First-principles data

[r2SCAN+rVV10] AlSe (P63mc), at 600 K: lattice thermal conductivity along the a axis within a single 100 nm grain = 9.9 W/m·K, κL ∥ b (within one 100 nm grain) = 9.9 W/m·K, κL ∥ c (within one 100 nm grain) = 0.48 W/m·K
[r2SCAN+U] FePtSbO6 (P-31c), at 300 K: lattice thermal conductivity along the a axis within a single 100 nm grain = 9.2 W/m·K, κL ∥ b (within one 100 nm grain) = 9.2 W/m·K, κL ∥ c (within one 100 nm grain) = 6.7 W/m·K
[r2SCAN+rVV10] orthorhombic SiP2 (Pnma), at 300 K: lattice thermal conductivity along the a axis within a single 100 nm grain = 6.7 W/m·K, κL ∥ b (within one 100 nm grain) = 39 W/m·K, κL ∥ c (within one 100 nm grain) = 1.1 W/m·K
[r2SCAN meta-GGA] Na2ZnSiO4 (Pc), at 300 K: lattice thermal conductivity along the a axis within a single 100 nm grain = 3.4 W/m·K, κL ∥ b (within one 100 nm grain) = 2.6 W/m·K, κL ∥ c (within one 100 nm grain) = 3.8 W/m·K
[r2SCAN meta-GGA] Li16Ta2ON8 (R-3), at 300 K: lattice thermal conductivity along the a axis within a single 100 nm grain = 3.6 W/m·K, κL ∥ b (within one 100 nm grain) = 3.6 W/m·K, κL ∥ c (within one 100 nm grain) = 3.4 W/m·K
[r2SCAN meta-GGA] CuAlSiSe4 (I-4), at 600 K: lattice thermal conductivity along the a axis within a single 100 nm grain = 1.6 W/m·K, κL ∥ b (within one 100 nm grain) = 1.6 W/m·K, κL ∥ c (within one 100 nm grain) = 2.1 W/m·K
[r2SCAN+rVV10] Rb2PtS2 (Immm), at 300 K: lattice thermal conductivity along the a axis within a single 100 nm grain = 5.9 W/m·K, κL ∥ b (within one 100 nm grain) = 1.3 W/m·K, κL ∥ c (within one 100 nm grain) = 1.4 W/m·K
[r2SCAN meta-GGA] defect chalcopyrite ZnAl2Se4, at 600 K: lattice thermal conductivity along the a axis within a single 100 nm grain = 2.5 W/m·K, κL ∥ b (within one 100 nm grain) = 2.5 W/m·K, κL ∥ c (within one 100 nm grain) = 3.0 W/m·K
[r2SCAN meta-GGA] SrSbAsO6 (P312), at 600 K: lattice thermal conductivity along the a axis within a single 100 nm grain = 4.6 W/m·K, κL ∥ b (within one 100 nm grain) = 4.6 W/m·K, κL ∥ c (within one 100 nm grain) = 2.0 W/m·K
[r2SCAN meta-GGA] Sr2Fe2OSe2F2 (I4/mmm), at 300 K: lattice thermal conductivity along the a axis within a single 100 nm grain = 3.9 W/m·K, κL ∥ b (within one 100 nm grain) = 3.9 W/m·K, κL ∥ c (within one 100 nm grain) = 1.5 W/m·K
[r2SCAN meta-GGA] Na3NbO4 (C2/m), at 300 K: lattice thermal conductivity along the a axis within a single 100 nm grain = 1.8 W/m·K, κL ∥ b (within one 100 nm grain) = 1.5 W/m·K, κL ∥ c (within one 100 nm grain) = 1.8 W/m·K
[r2SCAN+U] Na6MnO4 (P63mc), at 300 K: lattice thermal conductivity along the a axis within a single 100 nm grain = 1.6 W/m·K, κL ∥ b (within one 100 nm grain) = 1.6 W/m·K, κL ∥ c (within one 100 nm grain) = 1.8 W/m·K
[r2SCAN meta-GGA] ordered Sr0.5Ca0.5F (R-3m), at 300 K (remark: metallic, and in good metals electrons carry most of the heat; the lattice part leaves out scattering by electrons, so may be too high): lattice thermal conductivity along the a axis within a single 100 nm grain = 3.1 W/m·K, κL ∥ b (within one 100 nm grain) = 3.1 W/m·K, κL ∥ c (within one 100 nm grain) = 2.9 W/m·K
[r2SCAN+rVV10] La2OSe2 (Pnma), at 300 K: lattice thermal conductivity along the a axis within a single 100 nm grain = 0.69 W/m·K, κL ∥ b (within one 100 nm grain) = 2.8 W/m·K, κL ∥ c (within one 100 nm grain) = 1.5 W/m·K
[r2SCAN meta-GGA] orthorhombic Ba2SiO4 (Pnma), at 300 K: lattice thermal conductivity along the a axis within a single 100 nm grain = 1.1 W/m·K, κL ∥ b (within one 100 nm grain) = 1.1 W/m·K, κL ∥ c (within one 100 nm grain) = 0.81 W/m·K
[r2SCAN meta-GGA] mückeite (BiCuNiS3), at 300 K: lattice thermal conductivity along the a axis within a single 100 nm grain = 1.2 W/m·K, κL ∥ b (within one 100 nm grain) = 1.8 W/m·K, κL ∥ c (within one 100 nm grain) = 0.96 W/m·K